Calculated properties

crystal & symmetry & theory & remark & result \\
\hline
Pu1 Rb1 Te2 & R-3m & r²SCAN+rVV10 & - & effective density of valence states at 300 K 4.8e+18 per cm³; distance to the next valence band of its spin 0.69 eV; distance to the valence top of the other spin 1.09 eV \\
Be1 Cr2 O6 Pa1 & P1 & r²SCAN+U & - & nearest neighbours (Be–O) 1.60 Å; nearest neighbours (Cr–O) 1.90 Å; nearest neighbours (Pa–O) 2.03 Å \\
zinc-blende gallium bismide & F-43m & r²SCAN+rVV10 & - & shear modulus 24.5 GPa; Young's modulus 62.2 GPa; Poisson ratio 0.27; density 7.34 g/cm³; hydrostatic bulk modulus 45.0 GPa; universal anisotropy index 0.53 \\
Zr4Te5S & C2/m & HSE & - & theoretical band gap 0.0 eV \\
Nb1 O4 Zr1 & I41md & r²SCAN & - & interband ε2 (0.5 eV) 32; interband ε2 (0.75 eV) 15; interband ε2 (1 eV) 4.8; interband ε2 (1.25 eV) 4.1; interband ε2 (1.5 eV) 1.8; interband ε2 (2 eV) 1.5 \\
Mn12 N5 Ti12 & F-43m & r²SCAN & - & density 5.86 g/cm³; cohesive energy 4.83 eV/atom; states at Fermi level 0.66 per eV per atom \\
S1 Se1 Ta4 & P4mm & r²SCAN+rVV10 & metallic, and in good metals electrons carry most of the heat & bulk over shear modulus 1.55; longitudinal sound speed 3.65 km/s; transverse sound speed 2.15 km/s; mean sound speed 2.38 km/s; Debye temperature 271 K; minimum lattice thermal conductivity 0.65 W/(m K) \\
GaAl2Te3 & Cmc21 & r²SCAN+D4 & - & barrier to sliding 0.90 meV/Å² \\